Crystal, Symmetry, Functional, Result
Mg2PN3, "Cmc2_1, #36", "derived from AMSET without the carriers' screening of phonons (r2SCAN's bands fitted to HSE06's, with spin-orbit coupling), and from the phonons' Boltzmann equation (r2SCAN)", peak p-type ZT at 600 K with the lattice thermal conductivity scaled from 300 K 0.0241
NbPO5, "C2/c, #15", r²SCAN, density 4.30 g cm⁻³; energy relative to competing phases 226 meV atom⁻¹; cohesion energy 5.88 eV per atom